First-principles data

## Ba$_5$Ru$_2$O$_9$Br$_2$ [P6$_3$/mmc, hexagonal]
r2SCAN results
effective mass of holes in the a–b plane: 7.2 m_0

## Ca$_5$Ag$_4$ [P2$_1$/c, monoclinic]
r2SCAN results
N(E$_F$): 0.57 per eV per atom

## NaSm(SeO$_3$)(SeO$_4$) [P2$_1$/c, monoclinic]
r2SCAN results
Sm 5d electron count per atom (filled states): 1.1
occupied Sm 5d band center relative to the valence band maximum: -3.42 eV
Se 4p electron count per atom (filled states): 1.8
occupied Se 4p band center relative to the valence band maximum: -5.21 eV
O 2p electron count per atom (filled states): 4.9
occupied O 2p band center relative to the valence band maximum: -2.63 eV

## Na$_4$TcN$_3$ [Cc, monoclinic]
r2SCAN results
nearest-neighbour Tc–N distance: 1.78 Å
nearest-neighbour Na–N distance: 2.32 Å

## orthorhombic WO2 [Pnma]
r²SCAN+U shifted to the HSE06 gap results
calculated onset–gap separation (E$_{onset}$ − E$_{gap}$): 0.33 eV
direct absorption onset at α = 10 μm⁻¹: 2.23 eV
optical absorption coefficient for vertical transitions at a wavelength of 589 nm: 5.0 per μm
ideal solar cell efficiency η (thickness L = 0.5 μm, direct absorption): 20.8 %

## Sn3GeTe4 [R3m], at 300 K
r²SCAN+rVV10 results
median mean free path of heat-carrying phonons: 5.9 nm
v$_{median}$ of heat-carrying phonons: 1.5 km s⁻¹
median relaxation time of heat-carrying phonons: 3.9 ps

## CsLuP2Se7 [C2]
r²SCAN+rVV10 results
Se 4p electron count per atom (filled states): 4.5
occupied Se 4p band center relative to the valence band maximum: -2.02 eV

## CaMgAl$_4$ [F$\bar{4}$3m, cubic], $\mathrm{Al_{Mg}}^{×}$, 48-atom supercell, referenced to the pure elements
PBEsol results
remark: doubtful
formation energy E$_f$: 0.67 eV

## C$_{16}$H$_{16}$Au$_2$Cl$_4$CuN$_{10}$ [C2/m, monoclinic]
r²SCAN+rVV10 results
Cu-site V$_{zz}$: -13.7 ×10²¹ V/m²
EFG asymmetry parameter η at the Cu site: 0.37
unsigned quadrupole coupling constant (QCC) of Cu: 73.0 MHz
highest pure quadrupole resonance frequency of copper: 37.4 MHz

## Co$_3$Mn$_3$Sb$_2$O$_{16}$ [P1, triclinic]
r²SCAN+U shifted to the HSE06 gap results
long-wavelength refractive index: 2.40
ion-clamped dielectric constant: 5.74
589 nm refractive index: 2.56
double refraction at long wavelengths: 0.188
589 nm birefringence: 0.241
direct absorption onset at α = 1 μm⁻¹: 2.64 eV

## tetragonal double perovskite Sr$_2$GaSbO$_6$, hole self-trapping
r2SCAN results
energy gain of the trapped state over the delocalized state: 0.35 eV
height of the level above the top of the valence band: 1.30 eV
lattice distortion energy: 0.95 eV

## glassy indium silicon tungsten oxide (Si/(In+Si+W) = 0.28, W/(In+Si+W) = 0.2)
r²SCAN+rVV10 results
remark: a learned potential made the glass
mass density: 5.60 g/cc

## PtCu3 [Pm-3m], (100) surface
r2SCAN results
E$_{surf}$: 1.91 J/m²

## Ni$_7$Pt$_5$ [P2, monoclinic]
r2SCAN results
shear modulus G: 85 GPa
Young's modulus: 226 GPa

## ScRuSi [Pnma, orthorhombic]
r2SCAN results
N(E$_F$): 0.81 per eV per atom

## MgSiB$_4$ [P6/mmm, hexagonal], fixed MgAlB$_4$ cell
PBEsol results
calculated band gap E$_g$: 0.00 eV

## LaMgInGe$_2$ [P3m1, trigonal]
r2SCAN results
La-site V$_{zz}$: 1.78 ×10²¹ V/m²
EFG asymmetry parameter η at the La site: 0.00
unsigned quadrupole coupling constant (QCC) of La: 8.89 MHz
highest pure quadrupole resonance frequency of lanthanum: 1.90 MHz
Mg-site V$_{zz}$: 0.61 ×10²¹ V/m²
EFG asymmetry parameter η at the Mg site: 0.00

## Al$_7$BN$_8$ [Cm, monoclinic], $\mathrm{Si_{i}}$
r²SCAN with HSE06 band edges results
no. of unpaired e⁻ (charge +4): 0.00
no. of unpaired e⁻ (charge +2): 0.00
no. of unpaired e⁻ (charge +1): 1
no. of unpaired e⁻ (charge 0): 0.00
no. of unpaired e⁻ (charge -1): 1

## Zn$_3$BeO$_4$ [Pmn2$_1$, orthorhombic], $\mathrm{v_{Zn}}$, position 2a, x/a = 0, y/b = 0.15, z/c = 0
r²SCAN with HSE06 band edges results
no. of unpaired e⁻ (charge +2): 2
no. of unpaired e⁻ (charge -1): 1
no. of unpaired e⁻ (charge -2): 0.00

## Rb$_2$Pu$_2$HfS$_6$ [C2/m, monoclinic]
r²SCAN+rVV10 results
energy above the convex hull: 10 meV/atom
cohesive energy (E$_{coh}$): 5.03 eV/atom
ρ: 5.39 g/cc
spin-orbit-corrected formation energy per atom: -1.906 eV/atom

## BiSb$_7$O$_{14}$ [P1, triclinic]
TPSS results
remark: doubtful: it includes the strain energy of another functional's geometry
enthalpy of formation: -1.38 eV/atom

## Sc$_2$GeCl$_2$ [R$\bar{3}$m, rhombohedral]
r²SCAN+D3(BJ) results
enthalpy of formation: -1.79 eV/atom

## Nd$_2$(HPO$_3$)$_3$·H$_2$O [P2$_1$/c, monoclinic]
r2SCAN results
m* of holes at 8° from the a-axis: 18 m_0
hole effective mass along the b axis: 20 m_0

## film of fcc Cu(111) on paraelectric BaAl$_2$O$_4$(0001)
r²SCAN+rVV10 results
shortest interatomic distance across the interface: 2.08 Å
interface dipole (ID): 1.03 eV

## strontianite (SrCO$_3$) [Pnma, orthorhombic], (101) slab
DD-RSH-CAM, as a correction to r²SCAN+rVV10 results
remark: about 0.5 eV more on a face of like energy
surface DD-RSH-CAM ionization potential: 8.62 eV
surface EA (DD-RSH-CAM): -0.77 eV

## Zr$_3$Mn$_8$In [P3m1, trigonal]
r2SCAN results
magnetic moment: 0.00 μ_B/atom

## Pb$_2$BiAlS$_5$ [Cmc2$_1$, orthorhombic]
r2SCAN results
volume per atom: 24.5 Å³/atom

## Ca$_2$Pd$_3$CuAl$_4$ [P$\bar{4}$m2, tetragonal]
r2SCAN results
unscreened intraband plasma energy: 5.32 eV
lowest principal unscreened plasma frequency: 4.27 eV
lowest-energy plasmon: 12.43 eV
plasmonic figure of merit −ε′/ε″ at 633 nm: 1.4
solar-weighted absorptance of an optically thick sample: 23 %
visible light transmittance of a 10 nm film: 38 %

## C$_{24}$H$_{22}$Cu$_2$I$_2$N$_4$ [P$\bar{1}$, triclinic]
r²SCAN+rVV10 results
ratio of bulk modulus to shear modulus: 1.78
speed of longitudinal sound waves: 3.35 km s⁻¹
transverse sound velocity: 1.90 km s⁻¹
mean sound velocity v$_m$: 2.11 km s⁻¹
Θ$_D$: 289 K
minimum lattice thermal conductivity κ$_{min}$: 0.84 W/m-K

## FeGa$_4$ [P4/mmm, tetragonal]
MS1 results
D(E) averaged from about 0.4 eV below to about 0.4 eV above E$_F$: 0.424 states/eV per atom
spin polarisation in the vicinity of the Fermi level: -4.53 %
maximum local spin moment: 2.073 Bohr magnetons

## TaTiSi2P2 [P4mm]
BEEF-vdW results
D(E) averaged from about 0.2 eV below to about 0.2 eV above E$_F$: 0.248 states/eV per atom

## ZrAgAl2 [P4/mmm]
r2SCAN results
L*: 73
a* (CIELAB colour): -1
yellowness (b*): -5
CIELAB chroma C*: 5